Formula; Space group; System; lab value; Method; Remark; Result
CaNi12B6; R-3m; -; -; PBE; -; formation enthalpy -0.36 eV atom⁻¹
MoNbTiC₂; R3m; -; -; PET-OMat-S (machine-learned potential); -; lowest ω_opt(Γ) (< 0 if imaginary) 137.1 cm-1
TiLuGe; P4/nmm; -; -; r2SCAN; -; "maximum magnetic moment on an individual atom 0.69 μ_B; saturation magnetization 0.10 T; absolute value of the spin polarization at EF 33 %; E(lowest non-FM order) − E(FM) 13 meV per magnetic atom"
thallium metavanadate (TlVO₃); R-3; -; TlVO3 (Pbcm): density = 6.09 g/cm³ (290 K); r2SCAN+rVV10; -; "ρ 6.45 g/cm3; decomposition energy ΔEd (compound minus competing phases) 43 meV atom⁻¹; cohesive energy Ec 5.25 eV atom⁻¹"
Cu₂ThAs₂; P-3m1; -; -; HSE06; -; formation enthalpy -0.80 eV atom⁻¹
BeK₂Rb₂P₂; R-3m; -; -; r2SCAN+rVV10; -; "ρ 2.26 g/cm3; decomposition energy ΔEd (compound minus competing phases) 1 meV atom⁻¹; cohesive energy Ec 2.57 eV atom⁻¹"
Cd₄Se₃S; Cm; -; -; PBEsol; -; "VRH shear modulus G 15.18 GPa; Young's modulus (Voigt–Reuss–Hill average) 41.63 GPa; largest normal-mode wavenumber at the simulation cell's Brillouin-zone center 259.7 cm-1; excess enthalpy over a mechanical mixture of P63mc CdSe and P63mc CdS 4.883 meV atom⁻¹; ν (Hill average) 0.372; polycrystalline longitudinal sound velocity 3.691 km s⁻¹"
Mo₂Ti; I4/mmm; -; -; PBEsol; doubtful; out-of-plane (c-axis) ρλ product 13.77 10⁻¹⁶ Ω m²
magnesium germanium nitride (MgGeN₂); R-3m; -; -; SevenNet-0 (machine-learned potential); -; V/N 9.9 Å^3/atom
Au₃Rb₃Sb₂; R-3m; -; -; r2SCAN+rVV10; -; static dielectric constant 13.5
rock-salt TiC; Fm-3m; +1.6% biaxial strain in the (110) plane, other dimensions held; -; MEAM (force field); -; lowest ω_opt(Γ) (< 0 if imaginary) 685.1 cm-1
GaAs with 10^18.36 beryllium dopant atoms per cubic centimetre, synthesized at 500 °C with the anion share set to 0.65; -; -; -; r2SCAN; an upper limit; log10 of the compensating charge density in cm⁻³ 12
SrAg₂O₂; I4₁/amd; -; -; r2SCAN; -; "ρ 6.68 g/cm3; cohesive energy Ec 3.92 eV atom⁻¹"
yttrium oxyorthogermanate (Y₂GeO₅); C2/c; -; -; r2SCAN; -; magnetization M 0.00 μB/atom
V₃La₂N₇; R3; -; -; a learned potential, on a structure that the potential relaxed and DFT didn't; -; "volume after relaxation with a machine-learning interatomic potential instead of DFT 14.67 Å^3/atom; MLFF formation energy E_form of the MLFF-optimised structure without DFT re-optimisation -0.882 eV atom⁻¹; ΔE_MLIP vs. competing phases (MLIP-relaxed, not DFT-relaxed) 290 meV atom⁻¹"
KMgAlF6; P4/nmm; -; -; r2SCAN; -; magnetization M 0.00 μB/atom
GeRuO₄; I4₁md; -; -; a study of an altermagnet's splitting in HSE06 (with r2SCAN's k-mesh correction); -; mean altermagnetic spin-splitting energy calculated with the HSE06 hybrid functional 0.094 eV
ScV2Al20; Fd-3m; -; -; BEEF-vdW; -; "ρ 3.05 g/cm3; total DOS at the Fermi energy 0.36 per eV per atom"
trigonal BaSi2; P-3m1; -; -; r2SCAN; -; "width of the photon-energy range with indefinite permittivity 0.00 eV; C* (CIE L*C*h) 1; L* value 70; a* 0.00; color coordinate b* 1; lowest plasma energy ħω_p over all polarisations 2.92 eV"
NiCo₃Mn₂Si₂; Pn-3m; double counting: fixed, kelvin: 600; -; PBEsol+DMFT at 600 K with a fixed double counting, paramagnetic; -; "PM-state E_gap (DMFT) 0.0 eV; largest PM-state long-lived site magnetic moment along one axis calculated with DMFT 3.4 μ_B; largest DMFT instantaneous on-site magnetic moment (z component) 3.55 μ_B"
Sr5NbN5; Pbcm; -; -; HSE06; -; calculated energy gap 2.11 eV
Zr₄C₃N; Pm-3m; -; -; r2SCAN; -; V/N 12.8 Å^3/atom
3C-SiC; F-43m; -; "shear modulus = 168 GPa (β, ZnS type), Young's modulus = 480 GPa (β, single crystal, whisker), Poisson's ratio = 0.14 (3C (β)), longitudinal speed of sound = 11.2 km/s (cubic); SiC (phase not stated): transverse speed of sound = 7.6 km/s (macroscopically isotropic)"; rSCAN; -; "VRH shear modulus G 205.8 GPa; Young's modulus (Voigt–Reuss–Hill average) 474.6 GPa; ΔE_mix vs. Fd-3m Si and Fd-3m C -356.2 meV atom⁻¹; ν (Hill average) 0.153; polycrystalline longitudinal sound velocity 12.45 km s⁻¹; polycrystalline transverse sound velocity 7.973 km s⁻¹"
VTaN; P3m1; -; -; PET-MAD-S 1.6 (machine-learned potential); -; bulk modulus K 243 GPa